Formula & Space group & Method & Density of states within about 0.2 eV of the Fermi level [states/eV per atom] & Spin polarisation near the Fermi level [%] & Largest spin moment on one atom [μB] \\
\hline
TiVAs & #189 & r2SCAN meta-GGA & 0.284 & -15.18 & 1.528 \\